monoclinic Mg₄BiSbN₆ in #8 was studied in PET-OMat-S+D3(BJ) (machine-learned potential), where its volume of the unit cell (24 atoms) equals 335.9 Å³. rhombohedral Mn₂Sb₃ in #167 was studied in DFT-PBEsol, where its volume of the unit cell (hexagonal axes, 30 atoms) equals 595.7 Å³. Within MACE-MPA-0+D3(BJ) (machine-learned potential), trigonal CuAsPCl in #156 is found to have a volume of the unit cell of 72.94 Å³ and a number of atoms in the cell of 4. Within DFT-PBEsol, tetragonal LuTiAl₆ in #123 is found to have a volume of the unit cell of 132.7 Å³ and a number of atoms in the cell of 8. Within r²SCAN+rVV10, ZrSi2-type LuGe₂ is found to have a volume of the unit cell (Z = 4) of 235.6 Å³. Within DFT-HSE06, orthorhombic dilithium oxalate in #58 is found to have a volume of the unit cell of 173.4 Å³ and a number of formula units Z of 2. tetragonal IrPt in #141 was studied in DFT-PBEsol, where its volume of the unit cell (Z = 4) equals 116.1 Å³. Within DFT-PBEsol, tetragonal HgZn₄SSe₄ in #119 is found to have a volume of the unit cell of 457.1 Å³ and a number of formula units Z of 2. cerussite (lead(II) carbonate) in #62 was studied in PET-OMat-S (machine-learned potential), where its volume of the unit cell equals 280.9 Å³, its number of formula units Z equals 4 and its volume per atom equals 14.05 Å³. Within DFT-PBEsol, B4P2AsBi in Pmm2 is found to have a volume of the unit cell (8 atoms) of 111.0 Å³. trigonal Co₂GaGe₂ in #164 was studied in DFT-r2SCAN, where its volume of the unit cell (Z = 1) equals 67.10 Å³. Within DFT (LDA), trigonal Ag₃AuSn₂ in #164 is found to have a volume of the unit cell (Z = 1) of 113.9 Å³.